DFT results

HgMgNa2F6 [R3, rhombohedral], -0.5% [1-100] uniaxial strain; DFT (PBEsol) (remark: without LO-TO splitting); highest zone-center phonon 448 cm⁻¹
AgAuHf2 [Pmma, orthorhombic]; PET-OMAD-S (machine-learned potential); formation energy -0.38 eV per atom
Cu3Ti [Pm-3m, cubic]; r2SCAN meta-GGA; magnetic moment 0.40 μB per atom
Au4CuIn [C2/m], on the lattice of Au4AgIn; DFT (PBEsol); density of states within about 0.2 eV of the Fermi level 0.339 states/eV per atom; Drude plasma energy (mean over directions) 7.752 eV; resistivity times mean free path, ρλ (mean over directions) 9.475 10⁻¹⁶ Ω m²
KH3S2O8(010) [P21/c, monoclinic], terminated by O over half a layer of S2O4, H, H, O and HO, from the bulk band edges; r2SCAN meta-GGA; surface electron affinity 2.22 eV
NiSb(10-10)/Ta5Si3(101) junction; r2SCAN+rVV10; work of separation 2.59 J/m²; shortest distance across 2.51 Å; contact potential 0.74 eV
InCrF3 [C2/m]; r2SCAN+U+rVV10; mean Bader charge (In) 0.83 e; mean Bader charge (Cr) 1.61 e; mean Bader charge (F) -0.81 e
In4CuNi [I4/mcm, tetragonal]; r2SCAN meta-GGA; resistivity times mean free path along worst axis 12.1 ×10⁻¹⁶ Ω m²
C30H20OS [P-1, triclinic]; r2SCAN+D3(BJ) (remark: doubtful: it includes the strain energy of another functional's geometry); formation energy -0.04 eV per atom
Al3Co2V [P4/mmm, tetragonal]; r2SCAN meta-GGA; mean Bader charge (V) 0.22 e; mean Bader charge (Co) -2.25 e; mean Bader charge (Al) 1.43 e
MoSeTe [P-3m1]; DFT-LDA (remark: doubtful: it includes the strain energy of another functional's geometry); formation energy -0.44 eV per atom
InRh2Pu2 [P4/mbm, tetragonal]; r2SCAN meta-GGA; magnetic moment 2.01 μB per atom
ZnPt2Sc [I-4m2, tetragonal]; SOGGA; density of states within about 0.4 eV of the Fermi level 0.336 states/eV per atom
orthorhombic InS; HSEsol; formation energy -0.64 eV per atom; vs expt.: formation enthalpy = -138.1 kJ/mol, or -0.7157 eV/atom (298.15 K)
SnRu3Ti2 [P-3m1, trigonal]; PET-OMat-S (machine-learned potential); lowest optical phonon at the zone centre (negative if imaginary) 158.6 cm⁻¹
BiTi3Te [P21/m, monoclinic]; r2SCAN meta-GGA (remark: metallic, and in good metals electrons carry most of the heat); bulk over shear modulus 1.69; longitudinal sound speed 3.87 km/s; transverse sound speed 2.22 km/s; mean sound speed 2.47 km/s; Debye temperature 264 K; minimum lattice thermal conductivity 0.59 W/(m K)